Calculated properties

| Formula | Space group | Method | Energy above the convex hull [meV atom⁻¹] | Cohesive energy [eV per atom] | Density [g cm⁻³] |
|---|---|---|---|---|---|
| rhombohedral zinc hexafluorotitanate | R-3, No. 148 | DFT (r2SCAN) | 0.0 | 4.71 | 3.65 |